Computed values

bixbyite indium(III) oxide, substitutional C impurity at the O site adjacent to a substitutional F impurity at the O site
functional: r2SCAN
remark: C_O–F_O(+7) may not be converged
metastable (+7/+6) level relative to the valence band maximum: 0.20 eV

o-hafnia (Pca2₁), substitutional F impurity at the O site adjacent to a Hf monovacancy
functional: HSE06
remark: F_O–v_Hf(-5) may not be converged; F_O–v_Hf can rearrange into a lower defect
metastable (-4/-5) level relative to the valence band maximum: 5.94 eV
metastable (-4/-5) level's depth below the conduction band minimum: 0.15 eV